formula; symmetry; case; theory; remark; result
SrAs(100) slab; #71; 9.1 Å thin film; rev-vdW-DF2; doubtful: it includes the strain energy of another functional's geometry; specific surface energy 0.76 J/m2
Be8PtTi3; #160; -; r²SCAN; -; "Fermi-level DOS projected onto Ti 3d orbitals (per eV per Ti atom) 0.76; Fermi-level DOS projected onto Pt 5d orbitals (per eV per Pt atom) 0.15"
Ba3Sr3Sb2N2; P63/mmc; N vacancy, in the growth that favours it most; r2SCAN+rVV10 with HSE06 band edges; further charges may be stable; "E_form at the VBM (q = +3) -1.50 eV; E_form at the VBM (q = +2) -1.46 eV; E_form at the VBM (q = +1) -0.38 eV"
NbAu6Zn; P4/mmm; -; HSE; -; lowest zone-center optical phonon frequency (negative if imaginary) -32.77 cm^-1
Mn5S8; #12; -; r²SCAN; -; "Fermi-level DOS projected onto Mn 3d orbitals (per eV per Mn atom) 0.38; Fermi-level DOS projected onto S 3p orbitals (per eV per S atom) 0.32"
Ga12PtTb4(110) slab; #229; outermost layer 2 Ga, subsurface Tb2Ga2 and, on the other side, outermost layer 2 Ga, subsurface Tb2PtGa2; r²SCAN; -; "average surface energy 1.17 J/m2; half the trace of the mean surface stress tensor (tensile positive) 0.5 N/m"
Bi2Fe2Sr2N; #12; -; HSE; not the ground state; theoretical band-gap energy 0.00 eV
Pd2RhTe6; C2/m; -; r2SCAN+rVV10; -; "bandwidth of hyperbolic dispersion 0.00 eV; average imaginary part of the interband relative permittivity (800–2500 nm) 44"
Y3Ba2S6; #12; -; r2SCAN+rVV10; -; "reflectance at 450 nm 16 %; reflectance at 550 nm 12 %; reflectance at 633 nm 10 %; reflectance at 650 nm 10 %"
InAl3As4; P-43m; Fe on Al's site; the study of a defect (r2SCAN, along one configuration coordinate); -; "full width at half maximum of the defect emission at room temperature 0.21 eV; defect electron-phonon coupling strength (Huang-Rhys S) 5.0"
In4AsP3; Amm2; -; r2SCAN+rVV10; -; "In 5s orbital occupancy per atom 1.0; In 5s-band center vs. VBM (occupied states) -6.04 eV; In 5p orbital occupancy per atom 1.7; As 4s orbital occupancy per atom 1.5; As 4s-band center vs. VBM (occupied states) -10.52 eV; As 4p orbital occupancy per atom 3.8"
SnPtPdSr; #160; -; r²SCAN; -; enthalpy of formation -0.78 eV/atom